DFT results

ZnPtF6 (R-3), (01-12) surface, ending in half a plane of F over 2 F and ZnPt, from the bulk band edges / DFT-r2SCAN / surface ionization energy 9.12 eV
tetragonal Mg₂HgCdS₄(110) (#121), top layer Mg₂S₂, then HgCdS₂, from the bulk band edges / DFT-HSE06 / surface ionization energy 6.57 eV
Sc2IrO6 (P42/mnm), (001) surface, ending in Sc over 2 O, from the bulk band edges / DFT-r2SCAN / surface ionization energy 4.27 eV
spinel MnFe2O4 (Fd-3m), (100) surface / r2SCAN+U / surface ionization energy 5.17 eV
orthorhombic Ag₂SO₄(111) (#70), top layer Ag, then O, from the bulk band edges / DFT-r2SCAN / surface ionization energy 5.70 eV
cubic Ru₂HfSi(111) (#225), top layer half a layer of Ru, then Si, from the bulk band edges / DFT-r2SCAN / surface ionization energy 4.32 eV
BaVS₃, (110)-oriented film, t ≈ 11 Å, outermost S atoms replaced with O / DFT-r2SCAN (remark: doubtful) / ionization energy 3.42 eV
rhombohedral ScVO₃(01-12) (#148) / DFT-r2SCAN / surface ionization energy 3.30 eV
trigonal MgBe₈C₃N₂(0001) (#164) / DFT-r2SCAN / surface ionization energy 3.49 eV
cubic SiO₂(110) (#227), top layer half a layer of O, then SiO, from the bulk band edges / DFT-HSE06 / surface ionization energy 11.29 eV; vs observed: SiO2 (amorphous): surface ionisation energy = 9.4 eV
Sm2O2Se (P-3m1), (10-10) surface, ending in half a plane of Se over SmO, from the bulk band edges / DFT-r2SCAN (remark: 4f levels left out) / surface ionization energy 5.74 eV
orthorhombic SnSO₄(100) (#62), top layer O (out of SO), then S (out of SO) and 2 O, from the bulk band edges / DFT-HSE06 / surface ionization energy 8.75 eV
Tb2Si2O7 (P-1), (001) surface, ending in O over O, O and Si, from the bulk band edges / DFT-r2SCAN (remark: 4f levels left out) / surface ionization energy 7.29 eV
tetragonal CuGa₂PS₂(001) (#119) / r2SCAN+rVV10 / surface ionization energy 5.01 eV
monoclinic Cu₂B₂SeS₃(20-1) (#5), top layer Cu, then S, from the bulk band edges / DFT-HSE06 / surface ionization energy 5.29 eV
orthorhombic La₃VO₆(110) (#36), top layer O, then La, O and V, from the bulk band edges / DFT-HSE06 / surface ionization energy 3.17 eV